First-principles data

We ran r2SCAN meta-GGA on intermetallic Ta5In [#65] and found that its conventional cell volume is 221.5 Å³ and its number of formula units Z is 2.

We ran r2SCAN+rVV10 on La3GaTe6 [Cmc21] and found that its conventional cell volume (40 atoms) is 1430 Å³ and its volume per atom is 35.76 Å³.

When Pb4P [I4/mmm] is calculated with PET-MAD-S 1.6 (machine-learned potential), the conventional cell volume is 289.3 Å³ and the number of formula units Z is 2.

We ran MACE-MPA-0 (machine-learned potential) on body-centered cubic elemental silver and found that its conventional cell volume (2 atoms) is 36.52 Å³.

When intermetallic Y5NiAu4 [#123] is calculated with r2SCAN meta-GGA, the conventional cell volume is 222.9 Å³ and the number of formula units Z is 1.

We ran BEEF-vdW on intermetallic ZrCdMg2 [#123] and found that its conventional cell volume is 87.31 Å³ and its number of atoms in the cell is 4.

When ScGeSe3 [#36] is calculated with r2SCAN meta-GGA, the conventional cell volume (20 atoms) is 497.4 Å³.

We ran r2SCAN meta-GGA on intermetallic PtCu9Au2 [#123] and found that its conventional cell volume is 154.0 Å³ and its number of formula units Z is 1.